Calculated properties

Ba3Si4 (P4_2/mnm, tetragonal) by DFT (r2SCAN) -> elastic stiffness constant C11 54.8 GPa, elastic stiffness constant C12 22.3 GPa, elastic stiffness constant C13 27.4 GPa, elastic stiffness constant C33 58.5 GPa, elastic stiffness constant C44 23.9 GPa, elastic stiffness constant C66 22.8 GPa
InGeSe3 (P-31m, trigonal), holes by HSE06+SOC -> (S²σ/τ)_max at room temperature 15 ×10¹⁰ W/(m K² s), (S²σ/τ)_max at T = 600 K 33 ×10¹⁰ W/(m K² s), (S²σ/τ)_max at T = 900 K 47 ×10¹⁰ W/(m K² s)
Sr4BiI5 (C2/m, monoclinic), strontium-site lithium (Li_Sr), 4i position, fractional coordinates 0.5, 0, 0.76 by r²SCAN+rVV10 with HSE06 band edges (remark: further charges may be stable) -> zero-phonon energy for electron capture at a centre of charge 0 1.42 eV, Franck-Condon shift d_FC for capture of an electron by a center of charge 0 0.35 eV, avg. phonon energy (e⁻ capture at q = 0) 16 meV, Huang–Rhys factor (lower bound) for electron capture in the 0 charge state 21.9, classical electron capture barrier for charge state 0 0.81 eV, E_em (radiative e⁻ capture, initial charge 0) 1.07 eV
Nb3Ag2 (I4/mmm) by r²SCAN+rVV10 -> modulus of rigidity (G) 62 GPa, Young's modulus E 164 GPa
Co4CdIn3 (P4/mmm, tetragonal) by DFT (PBEsol) -> lowest ω_opt(Γ) (< 0 if imaginary) 79.40 cm^-1
double perovskite Ca2CoReO6 by hybrid DFT (HSE06) -> calculated minimum vertical gap between the valence and conduction bands 1.18 eV
BaZnGe (P6_3/mmc, hexagonal) by DFT (r2SCAN) -> average on-site force constant of Ba 53 N/m, average on-site force constant of Zn 72 N/m, average on-site force constant of Ge 81 N/m
CaPt5As2 (Immm) by DFT (r2SCAN) -> imaginary part of the dielectric constant due to interband transitions at 0.5 eV 69, imaginary part of the dielectric constant due to interband transitions at 0.75 eV 45, imaginary part of the dielectric constant due to interband transitions at 1 eV 29, imaginary part of the dielectric constant due to interband transitions at 1.25 eV 24, imaginary part of the dielectric constant due to interband transitions at 1.5 eV 21, imaginary part of the dielectric constant due to interband transitions at 2 eV 19